| compound | symmetry | system | functional | remark | highest power factor over relaxation time (with a coefficient of at least 100 microvolt per K, 900 K) [×10¹⁰ W/(m K² s)] |
|---|---|---|---|---|---|
| wurtzite-stannite Cu2CdGeS4 | Pmn21 | electrons | r2SCAN + SOC | The undoped crystal's own electrons and holes change the coefficient by 10 μV/K or more up to 10¹⁸ per cm³ at 900 K, and the second set's often at heavier doping and lower temperature too. Those values hang on the gap, and on giving electrons and holes the same relaxation time. r2SCAN usually makes a gap too narrow. HSE06 gives these bands a gap of 1.67 eV | 7.7 |